First-principles data

When NiGaTeO6 [P-31c] is calculated with r2SCAN+U shifted to the HSE06 gap, the ideal PCE at 0.5 μm absorber thickness (direct transitions only) is 29.2 %.